{"compound": "Hf4O2N3", "space_group": "Cm, no. 8", "method": "r²SCAN", "mean distance from O to its 4 nearest neighbours [Å]": 2.231, "mean distance from N to its 4 nearest neighbours [Å]": 2.189}